KNaAg2Se2 (P-3m1, No. 164)
functional: r2SCAN+rVV10
absolute value of eQV_zz/h at the sodium nucleus: 0.655 MHz
max. NQR freq. (Na): 0.327 MHz
EFG Vzz (Ag): 14.2 ×10²¹ V/m²
silver electric field gradient (EFG) asymmetry parameter: 0.00
EFG Vzz (Se): -14.9 ×10²¹ V/m²
selenium electric field gradient (EFG) asymmetry parameter: 0.00

KLiPbSe2 (C2/m, No. 12)
functional: r2SCAN+rVV10 shifted to the HSE06 gap
index of refraction at 589 nm for light polarized 47° from the c-axis: 2.59
index of refraction for b-polarized light (589 nm): 2.60
RI at 589 nm (vibration direction 40° from a): 2.75

Cs3NaCe3Te8 (R-3m)
functional: r2SCAN+rVV10
distance to the convex hull: 128 meV atom⁻¹
cohesion energy: 3.78 eV per atom
volumetric mass density: 4.89 g cm⁻³
E_form (SOC): -1.350 eV per atom

Nb4VN5 (P63/mmc, No. 194)
functional: DFT-r2SCAN
volumetric mass density: 7.75 g cm⁻³
energy relative to competing phases: 36 meV atom⁻¹
cohesion energy: 6.74 eV per atom
density of states at the Fermi level: 0.09 per eV per atom

AgMgGaF6 (P-31c, No. 163)
functional: GW (G0W0 from r2SCAN)
theoretical band gap: 6.62 eV

C12H24MgO2 (P-1, No. 2)
functional: r2SCAN+rVV10
G-modulus: 5.8 GPa
Young's modulus: 15.2 GPa
Poisson's ratio ν: 0.30
volumetric mass density: 1.23 g cm⁻³
bulk modulus B: 12.7 GPa
universal anisotropy factor AU: 1.6

SrPt3In3 (P63/m, No. 176)
functional: DFT-r2SCAN
imaginary dielectric function ε2 (interband only) at 3 eV: 8.8
imaginary dielectric function ε2 (interband only) at 5 eV: 5.2

Cu3AsSe4 (P-43m, No. 215), at 1.5 GPa
functional: DFT (LDA)
lowest q = 0 optical phonon frequency ν_opt (minus sign if imaginary): 56.67 1/cm

La3Os (Pnma, No. 62)
functional: DFT-r2SCAN
total DOS at the Fermi energy calculated with SOC: 1.04 per eV per atom
E_coh with spin-orbit coupling: 4.99 eV per atom

Ba2Bi (I4/mmm, No. 139)
functional: r2SCAN+rVV10
imaginary dielectric function ε2 (interband only) at 3 eV: 9.3
imaginary dielectric function ε2 (interband only) at 5 eV: 6.3

Y6RuAg5 (Cmmm)
functional: DFT-r2SCAN
imaginary dielectric function ε2 (interband only) at 0.5 eV: 59
imaginary dielectric function ε2 (interband only) at 0.75 eV: 30
imaginary dielectric function ε2 (interband only) at 1 eV: 19
imaginary dielectric function ε2 (interband only) at 1.25 eV: 11
imaginary dielectric function ε2 (interband only) at 1.5 eV: 9.1
imaginary dielectric function ε2 (interband only) at 2 eV: 9.8

Zn2In2O5(11-20) surface (R3m, No. 160), 5.2 Å slab
functional: PBEsol+D3
surface electron affinity (EA): 4.54 eV